DFT results

- Au5Ca [F-43m, #216]: r2SCAN meta-GGA temperature coefficient of resistance (TCR) at 300 K 0.34 % per K, electrical resistivity at 77 K 7.5 micro-ohm cm, current-weighted average electron MFP ⟨ℓ⟩ at 300 K 6.9 nm, τ_Drude (300 K) 7.7 fs, Wiedemann–Franz estimate of κ_e at T = 300 K 24 W m-1 K-1, intraband plasma frequency Ω_p 4.5 eV